{"formula": "VOBr", "sg": "Pmmn, #59", "case": "double counting: following, kelvin: 600", "xc": "PBEsol+DMFT at 600 K", "magnetic ions' share of the states at the poorer edge of that gap [%]": 84}
{"formula": "Ni4TiGeO8", "sg": "F-43m, #216", "xc": "PBEsol+DMFT at 600 K", "magnetic ions' share of the states at the poorer edge of that gap [%]": 18}
{"formula": "MnScTiO4", "sg": "C2/c, #15", "case": "double counting: following, kelvin: 600", "xc": "PBEsol+DMFT at 600 K", "magnetic ions' share of the states at the poorer edge of that gap [%]": 81}
{"formula": "MnRuBr6", "sg": "P312, #149", "case": "double counting: following, kelvin: 600", "xc": "PBEsol+DMFT at 600 K", "magnetic ions' share of the states at the poorer edge of that gap [%]": 0.0}
{"formula": "NiO(OH)", "sg": "Cm, #8", "case": "double counting: following, kelvin: 600", "xc": "PBEsol+DMFT at 600 K", "magnetic ions' share of the states at the poorer edge of that gap [%]": 0.0}
{"formula": "α-NaFeO2", "case": "double counting: following, kelvin: 600", "xc": "PBEsol+DMFT at 600 K", "magnetic ions' share of the states at the poorer edge of that gap [%]": 49}
{"formula": "Sr2CoRuO6", "sg": "C2/m, #12", "case": "double counting: following, kelvin: 600", "xc": "PBEsol+DMFT at 600 K", "magnetic ions' share of the states at the poorer edge of that gap [%]": 9}